Within GGA-PBEsol, NbTiSiGe (Pmm2) is found to have a unit cell volume (4 atoms) of 61.69 Å³.
ThSb (Fm-3m) was studied in r²SCAN+rVV10, where its unit cell volume (8 atoms) equals 256.1 Å³.
Within GGA-PBE, VP2O7 (Fdd2) is found to have a unit cell volume of 1086 Å³ and a number of atoms in the cell of 80.
Within PET-OMAD-S+D3(BJ) (machine-learned potential), ordered In0.5Al0.5N (P3m1) is found to have a unit cell volume (4 atoms) of 50.71 Å³ and a volume per atom of 12.68 Å³.
Within r²SCAN, Zr3TaFe4 (P4/mmm) is found to have a unit cell volume of 125.1 Å³ and a number of formula units Z of 1.
orthorhombic Ba2SiO4 (Pnma) was studied in PBE+D3, where its unit cell volume equals 446.6 Å³ and its number of formula units Z equals 4.
Cd31MoSe32 (Pm-3m) was studied in r²SCAN, where its unit cell volume (Z = 1) equals 1467 Å³.
ordered Hf0.75Zr0.25 (Pmm2) was studied in LDA, where its unit cell volume equals 84.01 Å³ and its number of atoms in the cell equals 4.
Within GGA-PBEsol, FeB-type hafnium monosilicide is found to have a unit cell volume of 133.7 Å³ and a number of formula units Z of 4.
FeCoNi2 (P4/mmm) was studied in OFR2, where its unit cell volume (Z = 1) equals 42.42 Å³ and its volume per atom equals 10.61 Å³.
KNbO2(OH)2 (Ama2) was studied in r²SCAN, where its unit cell volume (Z = 4) equals 350.4 Å³ and its volume per atom equals 10.95 Å³.
Within LDA, GeSi2C2Sn (P3m1) is found to have a unit cell volume of 90.04 Å³ and a number of atoms in the cell of 6.